Task: estimate the DFT-r2SCAN result for tetragonal MnV2O4 in I41/amd.
Answer: volume of the conventional unit cell 302.1 Å³ and number of formula units Z 4

Task: estimate the DFT-r2SCAN result for LiCaAlN2 in P21/c.
Answer: unit-cell volume (20 atoms) 227.6 Å³

Q: What does optB86b-vdW give for copper monoiodide-IV?
A: The unit-cell volume (hexagonal axes) is 316.2 Å³ and the number of atoms in the cell is 12.

Q: What does DFT-HSE06 give for Cd5STe4 in Cm?
A: The volume of the conventional unit cell (20 atoms) is 662.3 Å³.

Task: estimate the DFT-PBEsol result for GeSn5N8 in F-43m.
Answer: volume of the conventional unit cell 709.0 Å³ and number of atoms in the cell 56

Q: What does DFT-r2SCAN give for TaRuSi in Pnma?
A: The volume of the conventional unit cell is 175.1 Å³, the number of atoms in the cell is 12 and the volume per atom is 14.59 Å³.

Task: estimate the SevenNet-l3i5 (machine-learned potential) result for EuSiSb2 in P3m1 (remark: doubtful: it relaxed to a cell whose proportions differ from the given one's by over 8%).
Answer: cell volume V 138.3 Å³, number of formula units Z 1 and volume per atom 34.57 Å³

Q: What does vdW-DF2 give for V2GaC in R3m?
A: The conventional cell volume (hexagonal axes, 12 atoms) is 152.5 Å³.